First-principles data

DFT-r2SCAN run on (10-11)-oriented 211 MAX phase Ta2AlC surface, Al-terminated, with Ta beneath finished: E_vac − EF = 4.14 eV
DFT-r2SCAN run on (101)-oriented tetragonal Al1 Hf2 Zr1 surface [P4/mmm], HfZr-terminated, with HfAl beneath finished: E_vac − EF = 3.40 eV